At the r²SCAN+rVV10 level, NiBi6Br [C2/m, #12] shows a formation energy per atom of -0.09 eV atom⁻¹.

At the DFT (PBEsol) level, NiRhIr [Imm2, #44] shows a mean atomic volume of 12.7 Å³/atom.